When LaCo6Zn6 [Immm] is calculated with r2SCAN + SOC, the net spin magnetization is 0.55 T. When Cs1 H2 N1 [Cm] (+2% biaxial strain in the (100) plane, other dimensions held) is calculated with PET-MAD-S 1.6 (machine-learned potential) (remark: doubtful: it relaxed to a cell whose proportions differ from the given one's by over 8%; without LO-TO splitting), the highest optical phonon frequency at Γ is 3436 cm⁻¹. We ran r2SCAN on Mn1 N6 Th3 [Cmc2_1] and found that its electronic density of states N(EF) with SO coupling is 0.27 per eV per atom. When Fe2 Ga1 In1 Ir2 Ti2 [P-4m2] is calculated with r2SCAN, the bare conduction-electron plasma energy Ep is 2.81 eV, the lowest of the three principal unscreened plasma energies is 2.69 eV, the lowest plasmon frequency is 15.77 eV, the solar absorptance of an opaque sample is 47 %, the T_lum (film thickness 10 nm) is 24 % and the energy width ΔE of the hyperbolic window is 0.00 eV. When Al2 Nb3 [P4/mbm] is calculated with r2SCAN with the coupling to phonons, the r2SCAN electronic specific heat coefficient γ, including any spin-orbit correction is 4.98 mJ/(mol K²). When Ca2Mg6Zn [C2/m] is calculated with r2SCAN, the Im ε_inter at ħω = 3 eV is 5.2 and the Im ε_inter at ħω = 5 eV is 1.7. When electrons in Ba2HfO4 [I4/mmm] is calculated with HSE06 + SOC, the maximum PF/τ at 300 K is 7.0 ×10¹⁰ W/(m K² s), the maximum PF/τ at 600 K is 26 ×10¹⁰ W/(m K² s) and the maximum PF/τ at 900 K is 48 ×10¹⁰ W/(m K² s). We ran HSE06 on a S atom occupying a C lattice site adjacent to a S atom occupying a C lattice site (SC–SC) in 4H-carborundum and found that its transition level ε(+3/+2) measured from the VBM is 1.88 eV, its transition level ε(+3/+2) measured down from the CBM is 1.26 eV, its transition level ε(+2/+1) measured from the VBM is 2.52 eV, its transition level ε(+2/+1) measured down from the CBM is 0.62 eV, its transition level ε(+1/0) measured from the VBM is 2.72 eV and its transition level ε(+1/0) measured down from the CBM is 0.42 eV. We ran r2SCAN+rVV10 with HSE06 band edges on ZnGa2O4(111) (Fd-3m) with an Au(111) (Fm-3m) overlayer, coincidence cell 2 (remark: this method failed a lab check: a barrier's change between two metals on one substrate) and found that its n-type Schottky barrier height is 1.98 eV and its p-type Schottky barrier height is 2.44 eV. We ran r2SCAN on Ge1 N6 Ti2 W1 [Pc] and found that its density ρ is 5.90 g/cc, its cohesive energy per atom is 5.95 eV atom⁻¹ and its electronic density of states at the Fermi level N(EF) is 0.13 per eV per atom. When Al23 O36 Rh1 [Cm] is calculated with HSE06, the lattice parameter a is 14.23 Å, the unit-cell edge length b is 8.761 Å and the lattice parameter c is 11.25 Å. When Ag2 Cd1 Ge1 O4 [I-4] is calculated with r2SCAN, the CIELAB lightness L* is 48, the a* is 0.00, the CIE 1976 b* coordinate is -1 and the C* value in CIELAB color space is 1. When O6 Te1 W1 [R-3] (at 300 K) is calculated with r2SCAN, the phonon thermal conductivity in the a direction inside one 100 nm grain is 16 W/(m·K), the lattice thermal conductivity along the b axis within a single 100 nm grain is 16 W/(m·K) and the intragrain lattice thermal conductivity along c for a grain size of 100 nm is 20 W/(m·K). When Ge3 Se2 Te1 [Cmc2_1] is calculated with r2SCAN+rVV10, the Ge 4s orbital occupancy per atom is 1.8, the Ge 4s-band center vs. VBM (occupied states) is -7.17 eV, the Ge 4p orbital occupancy per atom is 2.1, the Te 5s orbital occupancy per atom is 1.8, the Te 5s-band center vs. VBM (occupied states) is -11.23 eV and the Te 5p orbital occupancy per atom is 4.1. We ran r2SCAN on CaTaAsO6 [P-31c] and found that its formation energy relative to the convex hull is 76 meV/atom, its cohesive energy per atom is 5.87 eV atom⁻¹, its density ρ is 5.81 g/cc and its formation energy per atom including spin-orbit coupling is -2.535 eV atom⁻¹. We ran r2SCAN shifted to the HSE06 gap + SOC on F3 Fr1 Zn1 [Pm-3m] and found that its threshold energy for direct absorption of 10 per micrometer is 7.46 eV, its direct absorption coefficient at 589 nm is 0.00 per μm and its ideal solar conversion efficiency of a 0.5 micron thick PV cell without phonon-assisted absorption is 0.0 %. We ran r2SCAN on trimanganese diphosphide (Mn3P2) [Pnma] and found that its Mn 3d contribution to N(EF) in states per eV per Mn atom is 0.43 and its P 3p contribution to N(EF) in states per eV per P atom is 0.14. When Ag2 Zn3 [C2/m] is calculated with r2SCAN, the shortest Zn–Zn bond length is 2.63 Å and the Ag–Zn nearest-neighbor distance is 2.71 Å. When Cd1 S4 Sb2 [C2/m] is calculated with r2SCAN+rVV10, the hole eff. mass (directional harmonic avg.) is 0.752 m₀. We ran r2SCAN on Sr2La4Cu4O13 [Cmmm] and found that its maximum local magnetic moment is 0.65 μ_B, its saturation magnetization is 0.00 T, its absolute value of the spin polarization at EF is 0.00 % and its energy gain of the FM state over the most stable alternative spin configuration is -68.2 meV per magnetic atom. When Cd3 Ga2 Te6 [C2] is calculated with HSE06, the calculated smallest direct band-gap energy Eg,dir is 1.50 eV. When As1 Rb3 Se16 [Fd-3] is calculated with HSE06, the calculated smallest direct band-gap energy Eg,dir is 1.81 eV and the calculated band gap with SOC is 1.76 eV. When K1 O2 Rb1 Tl2 [Cm] (-2.4% biaxial strain in the (010) plane) is calculated with r2SCAN+D3(BJ), the mean atomic volume is 23.2 Å3/atom. When Al1 Cs1 Te2 [Ama2] is calculated with LDA+SOC, the calculated smallest valence-to-conduction band gap at the same k-point is 2.033 eV.